First-principles data

triclinic Au2SbSe3 (P1); r2SCAN+rVV10; unit cell volume (72 atoms) 1823 Å³; volume per atom 25.32 Å³
tetragonal Ba2Sb (I4/mmm); PET-OMAD-S (machine-learned potential); unit cell volume (12 atoms) 494.7 Å³
monoclinic PdAu4Cu3Sn4 (C2/m); PET-OMAD-S (machine-learned potential); unit cell volume (24 atoms) 429.2 Å³
Ti2H3 (P42/mcm); DFT (r2SCAN); unit cell volume 82.50 Å³; number of atoms in the cell 10